{"compound": "FeAlGe", "space_group": "No. 107", "method": "MS1", "remark": "other calculations of this phase find no net moment", "total spin moment [μB per formula unit]": 1.00}
{"compound": "Fe₃Al₂Ga", "space_group": "No. 164", "method": "LDA", "remark": "another spin order may be lower", "total spin moment [μB per formula unit]": 1.90}
{"compound": "Ga(IO₃)₃", "space_group": "No. 173", "method": "HSE06", "total spin moment [μB per formula unit]": 0.00}
{"compound": "Cs₂I₅Br", "space_group": "No. 6", "method": "HSE06", "total spin moment [μB per formula unit]": 0.00}
{"compound": "Sr2LaRuO6", "space_group": "P-1", "method": "WC", "remark": "another spin order may be lower", "total spin moment [μB per formula unit]": 3.0}
{"compound": "TaO(AsO₄)", "space_group": "No. 62", "method": "r2SCAN", "total spin moment [μB per formula unit]": 0.00}
{"compound": "Ba₈O(O₂)₇", "space_group": "No. 107", "method": "r2SCAN", "total spin moment [μB per formula unit]": 0.00}
{"compound": "NaCaP", "space_group": "Pmc21", "method": "PBEsol", "total spin moment [μB per formula unit]": 0.00}